CdZn4Te4Se [Imm2], interstitial C | r²SCAN+rVV10 (remark: with the framework broken) | binding energy (BE) of one additional C atom -5.06 eV